| Crystal | Symmetry | Case | Theory | Remark | Result |
|---|---|---|---|---|---|
| Hf₄Ag₃PdCu₄ | Amm2 | - | GGA-PBEsol | - | N(E) within ~0.4 eV of EF 0.442 states/eV per atom; energy per atom referenced to the I4mm atomic arrangement -1.087 meV per atom |
| melilite-type Pr₂Be₂GeO₇ | - | - | r²SCAN | - | electric field gradient Vzz at Be -0.49 ×10²¹ V/m²; ηQ(Be) 0.59; magnitude of CQ(Be) 0.622 MHz; highest NQR transition frequency for Be 0.329 MHz; electric field gradient Vzz at Ge 2.18 ×10²¹ V/m²; ηQ(Ge) 0.00 |
| Na₃TiV₂Te₆ | C2/m | - | HSE | - | theoretical direct gap Eg^dir 0.61 eV |
| Sc₃C₂F | Immm | - | r²SCAN | - | K0 135 GPa |
| Y₅RhAu₉ | I4 | - | r²SCAN | - | net spin moment 0.00 μB/atom |
| InSbS | Cm | conduction-band electrons | r2SCAN with spin–orbit coupling | The undoped crystal's own electrons and holes change the coefficient by 10 μV/K or more up to 10¹⁸ per cm³ at 900 K, and the second set's often at heavier doping and lower temperature too. Those values hang on the gap, and on giving electrons and holes the same relaxation time. r2SCAN usually makes a gap too narrow. HSE06 gives these bands a gap of 1.22 eV | thermoelectric power (TEP) at 300 K with doping of 1e+18 per cubic centimetre -342 uV/K; thermoelectric power (TEP) at 300 K with doping of 1e+19 per cubic centimetre -172 uV/K; thermoelectric power (TEP) at 300 K with doping of 1e+20 per cubic centimetre -71 uV/K; thermoelectric power (TEP) at 300 K with doping of 1e+21 per cubic centimetre -37 uV/K |
| ScRh₄Ge₆ | I4̄2m | - | r²SCAN | - | volume-specific absorption cross-section σ_abs/V of a small sphere in H₂O (400–700 nm) 9.9 μm²/μm³; volume-specific absorption cross-section σ_abs/V of a small sphere in H₂O (700–1350 nm) 5.0 μm²/μm³ |
| C₂H₈FN₄O₄P | Cc | at 1.5 GPa | PET-MAD-S 1.6+D3(BJ) (machine-learned potential) | without LO-TO splitting | maximum zone-center phonon frequency (no LO-TO splitting) 3617 cm-1 |